Crystal	Space group	System	Theory	Result
WC-type hafnium monosulfide	#187	+1.2% biaxial strain in the (11-20) plane	PET-MAD-S 1.6 (machine-learned potential)	elastic strain energy 4.695 meV per atom; mean in-plane stress (negative in compression) 3.607 GPa
MgCN2	R-3m	-1% biaxial strain in the (0001) plane	LDA	elastic strain energy 1.277 meV per atom; mean in-plane stress (negative in compression) -1.963 GPa
AlB2N3	#119	-0.5% biaxial strain in the (001) plane	PBEsol	elastic strain energy 0.774 meV per atom; mean in-plane stress (negative in compression) -3.131 GPa
half-Heusler TiPtGe	F-43m	+1.5% biaxial strain in the (110) plane	mBEEF	elastic strain energy 6.692 meV per atom; mean in-plane stress (negative in compression) 4.458 GPa
Sc2In3AlN6	P3m1	+1.2% biaxial strain in the (0001) plane	PET-MAD-S 1.6 (machine-learned potential)	elastic strain energy 4.722 meV per atom; mean in-plane stress (negative in compression) 5.429 GPa
Sn5SSe3Te	#107	-1% uniaxial strain along [001]	HSE06	elastic strain energy 0.714 meV per atom; axial stress under uniaxial loading (tensile positive) -0.820 GPa
Bi2Se3	P21/m	-1.5% biaxial strain in the (100) plane	PBEsol	elastic strain energy 2.658 meV per atom; mean in-plane stress (negative in compression) -0.945 GPa
ZrTe	P4/nmm	-1.2% biaxial strain in the (001) plane	optB88-vdW	elastic strain energy 4.563 meV per atom; mean in-plane stress (negative in compression) -2.217 GPa
CuHg2InTe4	#8	+1.2% biaxial strain in the (010) plane	PBEsol	elastic strain energy 2.102 meV per atom; mean in-plane stress (negative in compression) 0.880 GPa
MgAg2SiSe4	I-42m	-1.5% uniaxial strain along [001]	PBEsol	elastic strain energy 0.493 meV per atom; axial stress under uniaxial loading (tensile positive) -0.422 GPa
NbPdSi	Pnma	-2.4% biaxial strain in the (010) plane	HSE06	elastic strain energy 13.44 meV per atom; mean in-plane stress (negative in compression) -6.462 GPa
Sr4ZnIn	P4/mmm	+1.2% uniaxial strain along [001]	SevenNet-0 (machine-learned potential)	elastic strain energy 0.367 meV per atom; axial stress under uniaxial loading (tensile positive) 0.238 GPa
L1₂-ordered Pt3Ag	-	-1.6% uniaxial strain along [001]	PET-OMat-S (machine-learned potential)	elastic strain energy 1.142 meV per atom; axial stress under uniaxial loading (tensile positive) -1.392 GPa
GaSnSb	P-3m1	+3% uniaxial strain along [1-100], other dimensions held	MACE-MPA-0 (machine-learned potential)	elastic strain energy 5.500 meV per atom; axial stress under uniaxial loading (tensile positive) 1.777 GPa
Sn3As2SeS5	#1	+1% biaxial strain in the (010) plane	PBEsol	elastic strain energy 0.614 meV per atom; mean in-plane stress (negative in compression) 0.393 GPa
Zn2CdHgS3Se	#38	+0.75% biaxial strain in the (100) plane	Stillinger-Weber (force field)	elastic strain energy 0.977 meV per atom; mean in-plane stress (negative in compression) 0.901 GPa